Calculated properties

formula & symmetry & theory & result \\
\hline
Na2S3 & Cmc21 & LDA & unit-cell volume (Z = 4) 392.3 Å³ \\
Cd3PbS4 & Amm2 & PET-OMat-S (machine-learned potential) & unit-cell volume 455.9 Å³; number of formula units Z 2 \\